Calculated properties

crystal & symmetry & system & theory & remark & result \\
\hline
BaLaAlO$_4$ & P2$_1$2$_1$2$_1$, orthorhombic & - & r2SCAN meta-GGA & signs depend on the cell's orientation & Pockels coefficient (r63) 1.01 pm/V; Pockels coefficient (r52) 0.95 pm/V; Pockels coefficient (r41) 0.76 pm/V \\
SrCu$_2$Si & Cmcm, orthorhombic & - & r2SCAN meta-GGA & - & reflectance (450 nm) 52 %; reflectance (550 nm) 47 %; reflectance (633 nm) 52 %; reflectance (650 nm) 51 % \\
ReO3-type CaHfF$_6$ & - & - & HSE06 hybrid DFT & - & theoretical band gap 9.52 eV \\
Ti$_4$NbAl$_3$ & P4/mmm, tetragonal & - & r2SCAN meta-GGA & - & plasma frequency 2.07 eV; rms Fermi velocity 2.51 ×10⁵ m/s; resistivity times mean free path 29.2 ×10⁻¹⁶ Ω m²; lowest plasma frequency 1.45 eV; highest plasma frequency 2.32 eV; resistivity times mean free path along best axis 23.5 ×10⁻¹⁶ Ω m² \\
VSeCl & C2/m, monoclinic & - & r2SCAN+rVV10 & - & mean Bader basin volume (V) 10.1 Å³; mean Bader basin volume (Se) 29.8 Å³; mean Bader basin volume (Cl) 24.6 Å³ \\
NiIr$_4$In$_5$ & P4/mmm, tetragonal & - & r2SCAN meta-GGA & - & formation energy -0.14 eV per atom \\
Ca3AlSb3 & Pnma & - & r2SCAN+rVV10 & - & vibrational free energy (50 K) 27 meV/atom; vibrational free energy (100 K) 22 meV/atom; vibrational free energy (200 K) 0.0 meV/atom; vibrational free energy (298 K) -34 meV/atom; vibrational free energy (600 K) -179 meV/atom; vibrational free energy (1000 K) -432 meV/atom \\
CrSbSe3 & P21/m & - & r2SCAN+rVV10 & - & layer ionisation energy 5.17 eV; layer electron affinity 4.70 eV; layer net moment 3 μB per formula unit; layer thickness between outermost nuclei 6.46 Å; layer strain when freed 0.0 %; layer spacing in the crystal 9.48 Å \\
MnC4N6 & P42/mnm & - & r2SCAN shifted to the HSE06 gap & - & refractive index at 589 nm (across c) 1.49; refractive index at 589 nm (along c) 1.98 \\
FeAl$_{31}$Bi$_{16}$P$_{16}$ & C2, monoclinic & - & r2SCAN+rVV10 & - & formation energy -0.27 eV per atom \\
Ca$_2$RhSn$_8$ & P4/mmm, tetragonal & - & r2SCAN meta-GGA & - & states at the Fermi level per eV per atom of its element (Ca 3d) 0.17; states at the Fermi level per eV per atom of its element (Rh 4d) 0.24; states at the Fermi level per eV per atom of its element (Sn 5s) 0.048; states at the Fermi level per eV per atom of its element (Sn 5p) 0.21 \\
GaAl2N3 & Cm & C on N's site, site 2a at 0.85 0 0.82 & r2SCAN with HSE06 band edges & - & zero phonon line (electron capture at charge 0) 3.05 eV; relaxation energy (electron capture at charge 0) 0.60 eV; mean phonon energy (electron capture at charge 0) 73 meV; lower bound on the Huang Rhys factor (electron capture at charge 0) 8.2; classical barrier to nonradiative capture (electron capture at charge 0) 2.52 eV; emission peak if radiative (electron capture at charge 0) 2.45 eV \\
CaAs$_2$O$_6$ & P$\bar{3}$1m, trigonal & temperature: 300 & Boltzmann equation in the hybrid HSE06 & - & mean lattice thermal conductivity at 300 K by the Boltzmann equation in HSE06 17.95 W/(m K); lattice thermal conductivity in its worst direction at 300 K by the Boltzmann equation in HSE06 7.50 W/(m K); ratio of the best direction's lattice thermal conductivity to the worst's at 300 K by the Boltzmann equation in HSE06 3.09; mean width of the phonons, as a share of their frequency, at 300 K by the Boltzmann equation in HSE06 0.82 %; share of the lattice thermal conductivity that is tunnelling between modes at 300 K by the Boltzmann equation in HSE06 1.81 % \\
calcium magnesium orthosilicate olivine & - & - & r2SCAN meta-GGA & - & vibrational free energy (50 K) 82 meV/atom; vibrational free energy (100 K) 81 meV/atom; vibrational free energy (200 K) 75 meV/atom; vibrational free energy (298 K) 62 meV/atom; vibrational free energy (600 K) -9 meV/atom; vibrational free energy (1000 K) -157 meV/atom \\
HfTa$_2$W$_8$ & C2/m, monoclinic & - & DFT (PBEsol) & without LO-TO splitting & highest zone-center phonon frequency 213 cm⁻¹ \\
Pb$_7$SeTe$_6$ & I4/mmm, tetragonal & neutral vacancy on the Pb sublattice (site 2 of 4), supercell of 28 atoms & vdW-DF2 & - & theoretical widest gap near the Fermi level 0.340 eV; theoretical gap between filled and empty levels 0.340 eV \\
CaAg$_2$CrF$_8$ & P2/m, monoclinic & - & HSE06 hybrid DFT & - & theoretical least direct gap 0.80 eV \\
CsIr2Sb2 & I4/mmm & - & r2SCAN+rVV10 & - & formation energy -0.37 eV per atom \\
Na2CaBiH & P4/mmm & - & HSE06 hybrid DFT & - & theoretical band gap 0.88 eV \\
C$_{28}$H$_{26}$N$_4$NiO$_{10}$ & P$\bar{1}$, triclinic & - & r2SCAN+rVV10 & - & mean Bader charge (N) -1.33 e; mean Bader charge (H) 0.24 e; mean Bader charge (Ni) 1.33 e; mean Bader charge (C) 0.37 e; mean Bader charge (O) -1.24 e \\
tetragonal calcium titanate perovskite & - & (001) face, outermost layer CaO, subsurface TiO$_2$, from the bulk band edges & HSE06 hybrid DFT & - & surface electron affinity 1.12 eV \\
CsFeSbCl$_6$ & C2, monoclinic & - & r2SCAN+U+rVV10 & - & site moments (Fe) 3.62 μB \\
MgHf2Ir3 & P4/mmm & (110) surface, 8.9 Å film & DFT (PBEsol) & - & surface energy 1.97 J/m² \\
a-Si$_{0.9}$B$_{0.1}$O$_{1.95}$ on a 4H-SiC substrate & - & - & dielectric-dependent PBE0 & a learned potential made the glass & theoretical insulator gap 10.020 eV \\
La2Ni2GeP & P-6m2 & - & r2SCAN meta-GGA & metallic, and in good metals electrons carry most of the heat & electronic thermal conductivity by Wiedemann Franz at 300 K 15 W/(m K); bulk over shear modulus 2.50; longitudinal sound speed 4.79 km/s; transverse sound speed 2.45 km/s; mean sound speed 2.74 km/s; Debye temperature 300 K; minimum lattice thermal conductivity 0.73 W/(m K) \\
MgV$_2$O$_3$ & I4/mmm, tetragonal & - & r2SCAN+U & - & largest atomic moment 2.19 μB; magnetisation 0.00 T; lead of parallel spins over the best other order -274 meV per magnetic atom \\
Mg3PtO2(BO3)2 & C2/m & at 300 K & r2SCAN meta-GGA & - & frequency below which heat is carried (50%) 113 cm-1; frequency below which heat is carried (90%) 245 cm-1 \\
Cs$_2$CaF$_4$ & I4/mmm, tetragonal & - & r2SCAN+rVV10 & - & volume 20.9 Å³ per atom \\
Mg$_3$ZnO$_4$ & R$\bar{3}$m, rhombohedral & positive charge carriers (holes) & HSE06 + spin-orbit coupling & - & Seebeck coefficient at 600 K (doping 1e+18 per cm³) 778 μV/K; Seebeck coefficient at 600 K (doping 1e+19 per cm³) 580 μV/K; Seebeck coefficient at 600 K (doping 1e+20 per cm³) 382 μV/K; Seebeck coefficient at 600 K (doping 1e+21 per cm³) 195 μV/K \\
amorphous Ge13Te52S35 & - & - & r2SCAN+rVV10 & a learned potential made the glass & density 4.52 g/cm³ \\
RbKV$_2$Cl$_8$ & R$\bar{3}$, rhombohedral & - & r2SCAN+U+rVV10 & - & electrons per atom (filled shells, Rb 4p) 6.0; band centre from the valence band top (filled shells, Rb 4p) -9.94 eV; electrons per atom (filled shells, K 3p) 6.0; band centre from the valence band top (filled shells, K 3p) -12.56 eV; electrons per atom (filled shells, V 3d) 3.4; band centre from the valence band top (filled shells, V 3d) -2.13 eV \\
Gd$_{0.25}$La$_{1.75}$O$_3$ & Ia$\bar{3}$, cubic & randomly mixed alloy & r2SCAN meta-GGA & - & mixing energy 5.7 meV/atom; interaction parameter 0.129 eV per shared site; net spin moment 0.00 μB/atom; density 6.07 g/cm³; volume above Vegard's law 0.0 % \\